{"compound": "YNi₃Si₂", "space_group": "P6₃/mmc", "method": "DFT (r2SCAN)", "interband ε2 (3 eV)": 8.6, "interband ε2 (5 eV)": 7.5}
{"compound": "Mg₂Zn", "space_group": "I4/mcm", "method": "DFT (r2SCAN)", "interband ε2 (0.5 eV)": 96, "interband ε2 (0.75 eV)": 87, "interband ε2 (1 eV)": 66, "interband ε2 (1.25 eV)": 42, "interband ε2 (1.5 eV)": 26, "interband ε2 (2 eV)": 15}